Calculated properties

We ran r²SCAN on CdEuPt (space group Pnma, no. 62) and found that its principal component of the electric field gradient at the europium site is 6.28 ×10²¹ V/m², its η of the EFG at Eu is 0.27, its magnitude of the Eu quadrupole coupling constant is 137 MHz, its highest Eu NQR frequency is 40.6 MHz, its principal component of the electric field gradient at the cadmium site is -4.66 ×10²¹ V/m² and its η of the EFG at Cd is 0.23.
We ran r²SCAN on Fe2Mo4N (space group Fd-3m, no. 227) and found that its principal component of the electric field gradient at the nitrogen site is 0.17 ×10²¹ V/m², its η of the EFG at N is 0.00, its magnitude of the N quadrupole coupling constant is 0.085 MHz and its highest N NQR frequency is 0.064 MHz.